Calculated properties

When AlMn (space group P4/mmm) is calculated with WC (remark: not the ground state), the density of states within about 0.4 eV of the Fermi energy is 1.379 states/eV per atom and the maximum site-projected spin moment is 1.635 μ_B. In experiments on AlMn (τ, P4/mmm), the ordered moment is 1.94 μB (for Mn). When IrNiGe4 (space group P4/mmm) is calculated with r²SCAN, the density of states within about 0.4 eV of the Fermi energy is 0.283 states/eV per atom and the highest zone-center phonon frequency of the computed cell is 238.8 cm-1. When Zr2CrN (space group P-3m1) is calculated with rMGGAC, the density of states within about 0.4 eV of the Fermi energy is 0.527 states/eV per atom and the maximum site-projected spin moment is 3.089 μ_B. When Zr2Fe7 (space group C2/m) is calculated with mBEEF, the density of states within about 0.4 eV of the Fermi energy is 0.697 states/eV per atom, the spin polarization P close to the Fermi level is -30.83 % and the maximum site-projected spin moment is 2.541 μ_B.